{"formula": "Al₃GaO₆", "sg": "P1̄, No. 2", "xc": "r²SCAN", "mean atomic volume [Å³ per atom]": 9.6}
{"formula": "CuAuK₂Se₂", "sg": "C2/m, No. 12", "xc": "PET-OMat-S+D3(BJ) (machine-learned potential)", "mean atomic volume [Å³ per atom]": 29.8}
{"formula": "CdTlSbCl₆", "sg": "P312, No. 149", "xc": "r²SCAN", "mean atomic volume [Å³ per atom]": 31.6}
{"formula": "Fe₃B₄", "sg": "Immm, No. 71", "xc": "r²SCAN", "mean atomic volume [Å³ per atom]": 7.7}